- intermetallic Zr$_{4}$CuZn in #123: DFT-r2SCAN energy above hull 11 meV/atom, cohesive energy 4.85 eV/atom, states at Fermi level 0.79 per eV per atom, unenhanced Sommerfeld coefficient 11.16 mJ/(mol K²), density 6.89 g/cm³
- intermetallic BaNiPdGa in #160: DFT-r2SCAN energy above hull 53 meV/atom, cohesive energy 3.90 eV/atom, states at Fermi level 0.53 per eV per atom, unenhanced Sommerfeld coefficient 5.00 mJ/(mol K²), density 6.91 g/cm³